[r2SCAN] Cu2FeGeS4 [I-4, No. 82]: calculated lowest direct bandgap = 0.68 eV
[HSE06] manganese titanium oxide Mn2Ti3O8 [C2/m, No. 12]: calculated lowest direct bandgap = 3.18 eV, volumetric mass density = 4.33 g/cm^3, formation energy with respect to competing phases = 30 meV per atom